DFT results

Ti4ZnAlN2 in P-6m2 was studied in r²SCAN, where its ΔE_hull equals 15 meV/atom, its cohesion energy equals 5.39 eV atom⁻¹, its density of states at the Fermi level equals 0.38 per eV per atom, its unrenormalised electronic heat capacity coefficient equals 7.04 mJ/(mol K²) and its mass density equals 4.97 g/cm^3.
TmNiAl4 in Cmcm was studied in r²SCAN, where its ΔE_hull equals 1 meV/atom, its density of states at the Fermi level equals 0.31 per eV per atom, its unrenormalised electronic heat capacity coefficient equals 4.32 mJ/(mol K²) and its mass density equals 5.57 g/cm^3.
La8Al in I4/mmm was studied in r²SCAN, where its ΔE_hull equals 66 meV/atom, its cohesion energy equals 3.94 eV atom⁻¹, its density of states at the Fermi level equals 1.27 per eV per atom, its unrenormalised electronic heat capacity coefficient equals 26.91 mJ/(mol K²) and its mass density equals 6.16 g/cm^3.
Within r²SCAN, ScAlGe in Pnma is found to have a ΔE_hull of 52 meV/atom, a cohesion energy of 4.42 eV atom⁻¹, a density of states at the Fermi level of 0.33 per eV per atom, an unrenormalised electronic heat capacity coefficient of 2.31 mJ/(mol K²) and a mass density of 4.50 g/cm^3.
Within r²SCAN, La4MgNi in F-43m is found to have a ΔE_hull of 2 meV/atom, a cohesion energy of 3.85 eV atom⁻¹, a density of states at the Fermi level of 0.95 per eV per atom, an unrenormalised electronic heat capacity coefficient of 13.44 mJ/(mol K²) and a mass density of 5.82 g/cm^3.
Within r²SCAN, LaRhHg in Cmcm is found to have a ΔE_hull of 0.0 meV/atom, a cohesion energy of 3.97 eV atom⁻¹, a density of states at the Fermi level of 0.50 per eV per atom, an unrenormalised electronic heat capacity coefficient of 3.54 mJ/(mol K²), a mass density of 10.4 g/cm^3 and a formation enthalpy with spin-orbit coupling of -0.713 eV atom⁻¹.
NiPd4Al5 in P4/mmm was studied in r²SCAN, where its ΔE_hull equals 37 meV/atom, its cohesion energy equals 4.74 eV atom⁻¹, its density of states at the Fermi level equals 0.31 per eV per atom, its unrenormalised electronic heat capacity coefficient equals 7.4 mJ/(mol K²) and its mass density equals 7.49 g/cm^3.
Within r²SCAN, ScPd6Bi in P4/mmm is found to have a ΔE_hull of 0.0 meV/atom, a cohesion energy of 4.43 eV atom⁻¹, a density of states at the Fermi level of 0.23 per eV per atom, an unrenormalised electronic heat capacity coefficient of 4.32 mJ/(mol K²), a mass density of 11.28 g/cm^3 and a formation enthalpy with spin-orbit coupling of -0.537 eV atom⁻¹.
Sc2Zn2In in Cmmm was studied in r²SCAN, where its ΔE_hull equals 13 meV/atom, its cohesion energy equals 3.13 eV atom⁻¹, its density of states at the Fermi level equals 0.75 per eV per atom, its unrenormalised electronic heat capacity coefficient equals 8.85 mJ/(mol K²) and its mass density equals 5.80 g/cm^3.
Within r²SCAN, YPdZnSi2 in I-4m2 is found to have a ΔE_hull of 0.0 meV/atom, a cohesion energy of 4.58 eV atom⁻¹, a density of states at the Fermi level of 0.19 per eV per atom, an unrenormalised electronic heat capacity coefficient of 2.25 mJ/(mol K²) and a mass density of 6.26 g/cm^3.
Within r²SCAN, GdYB8 in Cmmm is found to have a ΔE_hull of 0.0 meV/atom, a cohesion energy of 6.42 eV atom⁻¹, a density of states at the Fermi level of 0.10 per eV per atom, an unrenormalised electronic heat capacity coefficient of 2.3 mJ/(mol K²) and a mass density of 5.41 g/cm^3.
TiWCu in P4/nmm was studied in r²SCAN, where its ΔE_hull equals 0.0 meV/atom, its cohesion energy equals 5.64 eV atom⁻¹, its density of states at the Fermi level equals 0.51 per eV per atom, its unrenormalised electronic heat capacity coefficient equals 3.57 mJ/(mol K²), its mass density equals 11.21 g/cm^3 and its formation enthalpy with spin-orbit coupling equals -0.115 eV atom⁻¹.
Within r²SCAN, Mg2Au6Sn in C2/m is found to have a ΔE_hull of 57 meV/atom, a cohesion energy of 3.34 eV atom⁻¹, a density of states at the Fermi level of 0.28 per eV per atom, an unrenormalised electronic heat capacity coefficient of 5.94 mJ/(mol K²), a mass density of 13.63 g/cm^3 and a formation enthalpy with spin-orbit coupling of -0.316 eV atom⁻¹.
Ti2MnCu in Fm-3m was studied in r²SCAN, where its ΔE_hull equals 73 meV/atom, its cohesion energy equals 4.19 eV atom⁻¹, its density of states at the Fermi level equals 0.88 per eV per atom, its unrenormalised electronic heat capacity coefficient equals 8.28 mJ/(mol K²) and its mass density equals 6.57 g/cm^3.
Within r²SCAN, CaPd2Sn2 in P4/nmm is found to have a ΔE_hull of 11 meV/atom, a cohesion energy of 4.06 eV atom⁻¹, a density of states at the Fermi level of 0.43 per eV per atom, an unrenormalised electronic heat capacity coefficient of 5.10 mJ/(mol K²), a mass density of 7.31 g/cm^3 and a formation enthalpy with spin-orbit coupling of -0.692 eV atom⁻¹.
Mn3Pd4Ag in Pmmm was studied in r²SCAN, where its ΔE_hull equals 12 meV/atom, its cohesion energy equals 4.06 eV atom⁻¹, its density of states at the Fermi level equals 0.21 per eV per atom, its unrenormalised electronic heat capacity coefficient equals 3.84 mJ/(mol K²) and its mass density equals 9.60 g/cm^3.
Within r²SCAN, Zr5Zn in P4/mmm is found to have a ΔE_hull of 44 meV/atom, a cohesion energy of 5.05 eV atom⁻¹, a density of states at the Fermi level of 1.32 per eV per atom, an unrenormalised electronic heat capacity coefficient of 18.72 mJ/(mol K²) and a mass density of 6.62 g/cm^3.
Within r²SCAN, HfTiRuIr in F-43m is found to have a ΔE_hull of 99 meV/atom, a cohesion energy of 6.96 eV atom⁻¹, a density of states at the Fermi level of 0.76 per eV per atom, an unrenormalised electronic heat capacity coefficient of 7.20 mJ/(mol K²), a mass density of 13.54 g/cm^3 and a formation enthalpy with spin-orbit coupling of -0.851 eV atom⁻¹.
Ba4IrBr4 in C2/m was studied in r2SCAN+rVV10, where its ΔE_hull equals 22 meV/atom, its cohesion energy equals 4.25 eV atom⁻¹, its density of states at the Fermi level equals 0.37 per eV per atom, its unrenormalised electronic heat capacity coefficient equals 7.83 mJ/(mol K²), its mass density equals 5.46 g/cm^3 and its formation enthalpy with spin-orbit coupling equals -1.747 eV atom⁻¹.
Rh6In2N in Fm-3m was studied in r²SCAN, where its ΔE_hull equals 10 meV/atom, its cohesion energy equals 4.91 eV atom⁻¹, its density of states at the Fermi level equals 0.72 per eV per atom, its unrenormalised electronic heat capacity coefficient equals 15.30 mJ/(mol K²) and its mass density equals 11.21 g/cm^3.
Al2CrS4 in Fd-3m was studied in r²SCAN, where its ΔE_hull equals 76 meV/atom, its cohesion energy equals 4.29 eV atom⁻¹, its density of states at the Fermi level equals 0.44 per eV per atom, its unrenormalised electronic heat capacity coefficient equals 7.28 mJ/(mol K²) and its mass density equals 3.03 g/cm^3. As measured, it has a density of 3.18 g/cm³ (spinel, X-ray density).
Within r²SCAN, Fe5Ge2 in P6_3cm is found to have a ΔE_hull of 76 meV/atom, a cohesion energy of 4.44 eV atom⁻¹, a density of states at the Fermi level of 0.51 per eV per atom, an unrenormalised electronic heat capacity coefficient of 8.47 mJ/(mol K²) and a mass density of 7.94 g/cm^3.
Within r2SCAN+rVV10, K2TlSnBr6 in P2_1/c is found to have a ΔE_hull of 57 meV/atom, a cohesion energy of 2.93 eV atom⁻¹, a density of states at the Fermi level of 0.17 per eV per atom, an unrenormalised electronic heat capacity coefficient of 4.0 mJ/(mol K²), a mass density of 4.26 g/cm^3 and a formation enthalpy with spin-orbit coupling of -1.254 eV atom⁻¹.
Within r²SCAN, Rb4KHg3F12 in Im-3m is found to have a ΔE_hull of 1 meV/atom, a cohesion energy of 3.04 eV atom⁻¹, a density of states at the Fermi level of 0.29 per eV per atom, an unrenormalised electronic heat capacity coefficient of 13.8 mJ/(mol K²), a mass density of 5.23 g/cm^3 and a formation enthalpy with spin-orbit coupling of -2.251 eV atom⁻¹.
Within r2SCAN+rVV10, GaBi2 in P6/mmm is found to have a ΔE_hull of 216 meV/atom, a cohesion energy of 2.49 eV atom⁻¹, a density of states at the Fermi level of 0.47 per eV per atom, an unrenormalised electronic heat capacity coefficient of 3.30 mJ/(mol K²), a mass density of 9.36 g/cm^3 and a formation enthalpy with spin-orbit coupling of 0.228 eV atom⁻¹.
Within r²SCAN, Sr2MgIn3 in Fmmm is found to have a ΔE_hull of 39 meV/atom, a cohesion energy of 2.57 eV atom⁻¹, a density of states at the Fermi level of 0.32 per eV per atom, an unrenormalised electronic heat capacity coefficient of 4.62 mJ/(mol K²) and a mass density of 4.97 g/cm^3.
Within r²SCAN, HfCrGa5 in P4/mmm is found to have a ΔE_hull of 57 meV/atom, a cohesion energy of 3.66 eV atom⁻¹, a density of states at the Fermi level of 0.31 per eV per atom, an unrenormalised electronic heat capacity coefficient of 5.11 mJ/(mol K²), a mass density of 8.22 g/cm^3 and a formation enthalpy with spin-orbit coupling of -0.227 eV atom⁻¹.
Within r²SCAN, Nb3Au in Cmmm is found to have a ΔE_hull of 26 meV/atom, a cohesion energy of 5.79 eV atom⁻¹, a density of states at the Fermi level of 0.71 per eV per atom, an unrenormalised electronic heat capacity coefficient of 6.72 mJ/(mol K²), a mass density of 11.15 g/cm^3 and a formation enthalpy with spin-orbit coupling of -0.126 eV atom⁻¹. As measured, Nb3Au (A15, Pm-3n) has a Sommerfeld coefficient of 22.84 mJ/(mol K²).
Mg2TiRh3 in P4/mmm was studied in r²SCAN, where its ΔE_hull equals 24 meV/atom, its cohesion energy equals 4.80 eV atom⁻¹, its density of states at the Fermi level equals 0.33 per eV per atom, its unrenormalised electronic heat capacity coefficient equals 4.62 mJ/(mol K²) and its mass density equals 7.63 g/cm^3.
Mn2IrN in P-6m2 was studied in r²SCAN, where its ΔE_hull equals 137 meV/atom, its cohesion energy equals 4.98 eV atom⁻¹, its density of states at the Fermi level equals 0.48 per eV per atom, its unrenormalised electronic heat capacity coefficient equals 4.52 mJ/(mol K²), its mass density equals 11.58 g/cm^3 and its formation enthalpy with spin-orbit coupling equals -0.391 eV atom⁻¹.
SrRh2Bi2 in P2_1/m was studied in r²SCAN, where its ΔE_hull equals 11 meV/atom, its cohesion energy equals 3.92 eV atom⁻¹, its density of states at the Fermi level equals 0.58 per eV per atom, its unrenormalised electronic heat capacity coefficient equals 6.85 mJ/(mol K²), its mass density equals 9.77 g/cm^3 and its formation enthalpy with spin-orbit coupling equals -0.423 eV atom⁻¹.
Ni3Al2 in Fdd2 was studied in r²SCAN, where its ΔE_hull equals 72 meV/atom, its cohesion energy equals 4.74 eV atom⁻¹, its density of states at the Fermi level equals 0.51 per eV per atom, its unrenormalised electronic heat capacity coefficient equals 6.00 mJ/(mol K²) and its mass density equals 6.62 g/cm^3.